Computed values

1. BaTl2Te4 [Cccm]: PET-OMat-S (machine-learned potential) lowest zone-centre optic mode frequency (negative when imaginary) 17.75 1/cm